First-principles data

LiIn5S4Se4 in #111
functional: r2SCAN meta-GGA
unit cell volume: 376.7 Å³
number of formula units Z: 1

Mg6Ni2Ga in Immm
functional: r2SCAN meta-GGA
unit cell volume: 654.8 Å³
number of atoms in the cell: 36

IrNiCu in #107
functional: DFT-LDA
volume of the unit cell (6 atoms): 70.52 Å³
volume per atom: 11.75 Å³

L12 PtAu3
functional: DFT-LDA
unit cell volume (4 atoms): 64.70 Å³

RbVCl6 in #148
functional: DFT (PBEsol)
volume of the unit cell (hexagonal axes, 24 atoms): 608.6 Å³
volume per atom: 25.36 Å³

monazite-type EuPO4
functional: r²SCAN+D3
conventional cell volume (Z = 4): 282.0 Å³
volume per atom: 11.75 Å³

Hf2FeCoAs2 in #115
functional: DFT (PBE)
cell volume V (6 atoms): 99.60 Å³

LaZrI6 in #10
functional: r²SCAN+rVV10
conventional cell volume: 680.6 Å³
number of atoms in the cell: 16

V4WMn3 in #123
functional: r2SCAN meta-GGA
volume of the conventional unit cell: 108.6 Å³
number of formula units Z: 1

Mg2Cd3ZnO6 in #10
functional: SevenNet-0 (machine-learned potential)
conventional cell volume: 147.8 Å³
number of formula units Z: 1

PbMg5S3Se3 in #8
functional: PET-MAD-S 1.6+D3(BJ) (machine-learned potential)
conventional cell volume: 618.1 Å³
number of atoms in the cell: 24
volume per atom: 25.75 Å³

Y5P4S in #139
functional: r²SCAN+rVV10
unit-cell volume: 447.2 Å³
number of atoms in the cell: 20
volume per atom: 22.36 Å³

PdAuSn6 in #148
functional: HSE06 hybrid DFT
volume of the conventional unit cell (hexagonal axes): 594.0 Å³
number of formula units Z: 3

SrCdSi in I-4m2
functional: rev-vdW-DF2
unit-cell volume (12 atoms): 320.2 Å³

Sn2(PO4)I in #40
functional: r²SCAN+rVV10
unit cell volume (Z = 4): 649.0 Å³

Ta7Cr in #166
functional: MS-B86bl
cell volume (hexagonal axes, 24 atoms): 407.7 Å³
volume per atom: 16.99 Å³

CuV(PO4)2 in #11
functional: r²SCAN+U
conventional cell volume: 269.3 Å³
number of formula units Z: 2

CaCo2Si2 in #139
functional: SG4
unit cell volume: 145.2 Å³
number of atoms in the cell: 10
volume per atom: 14.52 Å³

Ta3NbW2Ag2 in Pmm2
functional: MACE-MPA-0 (machine-learned potential)
remark: doubtful: it relaxed to a cell whose proportions differ from the given one's by over 8%
unit cell volume: 143.7 Å³
number of formula units Z: 1

MnFe2Pt in R-3m
functional: MACE-MPA-0 (machine-learned potential)
remark: not the ground state
unit cell volume (hexagonal axes, 12 atoms): 154.5 Å³
volume per atom: 12.88 Å³

Cd2HgAsI3 in Pm
functional: BEEF-vdW
volume of the conventional unit cell: 293.9 Å³
number of formula units Z: 1

AgP3Se6 in #146
functional: optB86b-vdW
conventional cell volume (hexagonal axes): 705.9 Å³
number of atoms in the cell: 30
volume per atom: 23.53 Å³

Ti2Se3 in #11
functional: r²SCAN+D3(BJ)
conventional cell volume (Z = 2): 200.4 Å³

cubic Laves phase YFe2
functional: r2SCAN meta-GGA
cell volume (24 atoms): 398.6 Å³